Simulation summary

- non-crystalline TiO₂-doped HfO₂ (15 mol% TiO₂): r2SCAN+rVV10 (remark: a learned potential made the glass) harmonic phonon specific heat at 100 K 0.121 J/g·K, harmonic phonon specific heat at 150 K 0.183 J/g·K, harmonic phonon specific heat at 200 K 0.231 J/g·K, harmonic phonon specific heat at 250 K 0.268 J/g·K, harmonic phonon specific heat at 300 K 0.295 J/g·K, harmonic phonon specific heat at 400 K 0.330 J/g·K
- Al₅N₂As₂Sb in R3m: PBEsol ΔEf -0.3 eV/atom
- AgGa₅Bi in P4/mmm: r²SCAN average Bader volume of Ag 18.6 Å³, average Bader volume of Ga 18.9 Å³, average Bader volume of Bi 32.3 Å³
- Ag₂In₂Se₃S in C2, CB electrons: HSE06+SOC Seebeck coefficient (1e+18 cm⁻³ doping, 600 K) -324 μV K⁻¹, Seebeck coefficient (1e+19 cm⁻³ doping, 600 K) -147 μV K⁻¹, Seebeck coefficient (1e+20 cm⁻³ doping, 600 K) -46 μV K⁻¹
- B35 CoSn: r²SCAN average volume per atom 17 Å^3/atom
- ordered Cs₀.₄Li₀.₆I (001) surface in C2/m, terminated by half a plane of I, with I and Li beneath: r2SCAN+rVV10 vertical relaxation of surface iodine (negative towards the centre of the slab) 0.14 Å
- Rb₂LiIrF₆ in Fm-3m: r²SCAN ΔEf -2.6 eV/atom
- Y₄N₂Se₂S in C2/m: r2SCAN+SOC bandgap (r2SCAN, SOC included) 1.78 eV
- Ag2P3O9 in P63/mcm: r²SCAN average volume per atom 13 Å^3/atom
- lithiowodginite (LiTa₃O₈), substitutional nitrogen on the oxygen site, 8f site at (0.12, 0.32, 0.08), most favorable growth conditions for the defect: r2SCAN with HSE06 band edges formation energy at the VBM for charge state +3 -3.20 eV, formation energy at the VBM for charge state +2 -1.79 eV, formation energy at the VBM for charge state 0 2.65 eV, formation energy at the VBM for charge state -1 4.71 eV
- Pt₂AgAu in P2/m, biaxially strained by +2% in the (001) plane: EAM (force field) min. optical phonon freq. at Γ (imag. as negative) 40.15 cm^-1
- SnSi2Ge2 in Cm: AK13 calculated minimum vertical band gap 1.179 eV
- CdTe, substitutional iodine on the tellurium site, optimal growth conditions for forming the defect: r2SCAN+rVV10 with HSE06 band edges (remark: further charges may be stable) formation energy (EF = Eg/2) 0.07 eV
- YPd14Sn in P4/mmm: r²SCAN unscreened free-carrier plasma energy ħω_p 3.70 eV, smallest principal Drude plasma energy ħω_p 3.25 eV, −ε1/ε2 at 633 nm 0.50, solar absorptance αs (opaque) 34 %, T_lum (film thickness 10 nm) 26 %, hyperbolic spectral bandwidth Δ(ħω) 0.00 eV
- In₂AlCrO₆ in R3: r2SCAN+U shifted to the HSE06 gap direct absorption onset at α = 1 μm⁻¹ 4.46 eV, calculated absorption edge offset above Eg 1.00 eV, direct absorption onset at α = 10 μm⁻¹ 4.92 eV, direct absorption coefficient at 589 nm 0.00 per μm, η_max of an ideal 0.5 μm thick solar cell (direct transitions only) 0.0 %
- Ni₂CoTe₂ in Ibam: HSE06 calculated fundamental gap including spin–orbit effects 0.00 eV